Simulation summary

## mercurous sulfate (Hg2SO4) in P2, No. 3, spin-unpolarized
r2SCAN results
calculated density: 6.40 g cm⁻³
E_coh per atom: 3.16 eV/atom

## BaGe2P2 in I4_1/amd, No. 141
r2SCAN results
ΔH_f: -0.5 eV/atom

## (1 0 0) AlGa2As3 surface in Imm2, No. 44, 10.2 Å thick
HSE06@PBE results
computed band-gap energy: 1.5 eV

## AlSc3B in Pm-3m, No. 221
linear response in PBEsol results
electron-phonon coupling constant: 0.75

## In2Au in Fm-3m, No. 225, biaxially strained by +3% in the (111) plane
RPBE results
average DOS within approximately ±0.2 eV of the Fermi level: 0.387 states/eV per atom
⟨v_F⟩: 10.97 10⁵ m/s
average in-plane stress (tensile positive): 1.926 GPa

## iron mononitride (FeN) in P6_3mc, No. 186
r2SCAN results
calculated density: 5.24 g cm⁻³
E_coh per atom: 4.85 eV/atom

## Fe2OBr in P4/mmm, No. 123, transition: Néel
PBE force theorem results
paramagnetic Curie temperature θ_p (force theorem): 428 K
magnon bandwidth from the magnetic force theorem: 186 meV
spin-wave velocity c from force-theorem calculations: 18.9 km s⁻¹

## NbMnLa2O6 in P2_1/c, No. 14
r2SCAN+U results
calculated density: 6.49 g cm⁻³
signed distance to the hull of all other phases (positive above): 61 meV/atom